First-principles data

Mn3NbO8 (P2) was studied in r2SCAN+U, where its G equals 75 GPa and its elastic modulus equals 200 GPa. tetragonal intermetallic Sc5Ru4Au (P4/mmm) was studied in r²SCAN, where its G equals 59.5 GPa, its elastic modulus equals 157 GPa, its Poisson ratio equals 0.32, its crystal density equals 8.14 g/cm^3, its bulk modulus equals 143 GPa and its universal anisotropy equals 0.36. cubic intermetallic Y2AgTl (Fm-3m) was studied in r²SCAN, where its G equals 31 GPa and its elastic modulus equals 80 GPa. cubic chromium gallium germanide (Cr6GaGe) (Pm-3) was studied in r²SCAN, where its G equals 96.6 GPa, its elastic modulus equals 209 GPa, its Poisson ratio equals 0.08, its crystal density equals 7.20 g/cm^3, its bulk modulus equals 83.7 GPa and its universal anisotropy equals 0.01. Within r²SCAN, tetragonal intermetallic Sc5Zr4Ag (P4/mmm) is found to have a G of 35.6 GPa, an elastic modulus of 91.7 GPa, a Poisson ratio of 0.29, a crystal density of 5.04 g/cm^3, a bulk modulus of 72.8 GPa and a universal anisotropy of 0.69. Ru2TaIn (P4/mmm) was studied in r²SCAN, where its G equals 103 GPa, its elastic modulus equals 267 GPa, its Poisson ratio equals 0.30, its crystal density equals 12.8 g/cm^3, its bulk modulus equals 220 GPa and its universal anisotropy equals 0.10. triclinic intermetallic Ga8Al (P-1) was studied in r²SCAN, where its G equals 19.0 GPa, its elastic modulus equals 51.6 GPa, its Poisson ratio equals 0.36, its crystal density equals 5.96 g/cm^3, its bulk modulus equals 59.8 GPa and its universal anisotropy equals 2.1. orthorhombic intermetallic Sc3Zr4Ti (Pmm2) was studied in r²SCAN, where its G equals 39.9 GPa, its elastic modulus equals 102 GPa, its Poisson ratio equals 0.28, its crystal density equals 4.99 g/cm^3, its bulk modulus equals 78.2 GPa and its universal anisotropy equals 0.05. orthorhombic intermetallic Fe3NiIr2 (Cmmm) was studied in r²SCAN, where its G equals 109 GPa, its elastic modulus equals 281 GPa, its Poisson ratio equals 0.29, its crystal density equals 13.3 g/cm^3, its bulk modulus equals 226 GPa and its universal anisotropy equals 1.4. Within r²SCAN, monoclinic intermetallic NbWMo3 (C2/m) is found to have a G of 117 GPa, an elastic modulus of 306 GPa, a Poisson ratio of 0.30, a crystal density of 11.6 g/cm^3, a bulk modulus of 261 GPa and a universal anisotropy of 0.26. Within r²SCAN, Sr3Ni4Zn2 (C2/m) is found to have a G of 24.0 GPa, an elastic modulus of 62.1 GPa, a Poisson ratio of 0.30, a crystal density of 5.65 g/cm^3, a bulk modulus of 48.8 GPa and a universal anisotropy of 1.3. cubic mercury beryllium telluride (Hg3BeTe4) (P-43m) was studied in r2SCAN+rVV10, where its G equals 17.2 GPa, its elastic modulus equals 46.1 GPa, its Poisson ratio equals 0.34, its crystal density equals 7.46 g/cm^3, its bulk modulus equals 47.1 GPa and its universal anisotropy equals 0.84.